{"compound": "Cu2Ni2Ca3Sb4", "space_group": "P-3m1", "method": "HSE06", "calculated SOC-corrected band gap [eV]": 0.00}
{"compound": "ScYCa2Te4", "space_group": "P2/m", "method": "HSE06", "calculated SOC-corrected band gap [eV]": 0.00}
{"compound": "Zn3Au2Ba", "space_group": "C2/m", "method": "r²SCAN", "calculated SOC-corrected band gap [eV]": 0.00}
{"compound": "Ni2SbTe", "space_group": "Pbcm", "method": "r²SCAN", "calculated SOC-corrected band gap [eV]": 0.00}